Simulation summary

According to r²SCAN, a (010)-oriented MgTe2O5 surface [Pbcn, orthorhombic] (outermost layer MgO3, subsurface 2 Te) has a half the trace of the surface stress tensor (tensile positive) of -0.1 N/m.
According to r²SCAN, the (10-1) surface of Sc4TeSe [P21/m] (ending in Te over Sc) has a half the trace of the surface stress tensor (tensile positive) of 1.2 N/m.
According to r2SCAN+rVV10, the (010) surface plane of VO(S2O7)(SO4) [P-1, triclinic] (outermost layer O, subsurface 4 O) has a half the trace of the surface stress tensor (tensile positive) of 0.4 N/m.
At the r²SCAN level, a (0001)-oriented Co2AuGe4 surface [R-3m, rhombohedral] (outermost layer Ge, subsurface Co) shows a half the trace of the surface stress tensor (tensile positive) of 1.1 N/m.
At the r2SCAN+rVV10 level, a (010)-oriented Ba2MnScS5 surface [Cmc21, orthorhombic] (outermost layer S, subsurface S and Mn) shows a half the trace of the surface stress tensor (tensile positive) of -0.1 N/m.
According to r2SCAN+U, a (100)-oriented SrCrP2O7 surface [P21/c, monoclinic] (outermost layer Sr, subsurface O) has a half the trace of the surface stress tensor (tensile positive) of -0.6 N/m.
At the r2SCAN+rVV10 level, a (11-20)-oriented Ge8Te7Se surface [R3m, rhombohedral] (outermost layer a half layer of Ge2Te4, subsurface Ge) shows a half the trace of the surface stress tensor (tensile positive) of 0.2 N/m.
According to r²SCAN, a (101)-oriented BaMn2Ge2 surface [I4/mmm, tetragonal] (outermost layer Ge, subsurface Mn) has a half the trace of the surface stress tensor (tensile positive) of -0.1 N/m.